DFT results

* yttrium phosphate (110)/4H silicon carbide (10-10): r2SCAN+rVV10 with HSE06 band edges valence-band edge of the film above that of the substrate -3.48 eV, conduction-band edge of the film above that of the substrate 1.25 eV
* Sc$_3$Ag$_3$Au$_2$ intermetallic (P-62m): DFT (r2SCAN) spectral width of the indefinite-permittivity range 0.00 eV, average interband ε₂ between 800 and 2500 nm 43
* ScCrO2Br2 (Pmm2): hybrid DFT (HSE06) largest magnitude of the magnetisation integrated over one Cr-centred atomic sphere 2.53 Bohr magnetons
* KPSeS$_2$ (Immm): r2SCAN+rVV10 shifted to the HSE06 gap index of refraction along a at a wavelength of 589 nm 2.44, refractive index at 589 nm for light polarized along b 2.29, index of refraction for c-polarized light (589 nm) 2.50
* TlAuAg$_2$Mg$_2$Sc$_2$ (P-4m2): DFT (r2SCAN) magnitude of e²qQ/h at the Mg site 1.51 MHz, maximum magnesium nuclear quadrupole resonance (NQR) frequency 0.453 MHz, (V$_{xx}$ − V$_{yy}$)/V$_{zz}$ at the Tl site 0.00
* Mg$_{14}$ZnAl intermetallic (P4/mmm): DFT (r2SCAN) Zn-site V$_{zz}$ 0.82 ×10²¹ V/m², (V$_{xx}$ − V$_{yy}$)/V$_{zz}$ at the Zn site 0.00, magnitude of e²qQ/h at the Zn site 2.42 MHz, maximum zinc nuclear quadrupole resonance (NQR) frequency 0.725 MHz, Al-site V$_{zz}$ 0.37 ×10²¹ V/m², (V$_{xx}$ − V$_{yy}$)/V$_{zz}$ at the Al site 0.00
* spinel Sc$_2$ZnSe$_4$: HSE06 with spin–orbit coupling thermoelectric power of the undoped crystal at 600 K -259 μV K⁻¹, thermoelectric power of the undoped crystal at 900 K -172 μV K⁻¹
* BeSi$_3$ on top of a-Al$_2$O$_3$: r2SCAN with HSE06 band edges (remark: a learned potential made the glass; doubtful) hole barrier height 4.60 eV